DFT results

## SbP (antimony phosphide) [Cmc2_1, No. 36]
r2SCAN+D4 results
total magnetic moment: 0.00 μB per formula unit